{"compound": "orthorhombic Mn2CrBr6", "space_group": "Pnnm", "system": "element: Cr", "method": "r²SCAN+U+V (U and V by linear response)", "DFT+U+V bandgap Eg (r2SCAN functional) [eV]": 3.36}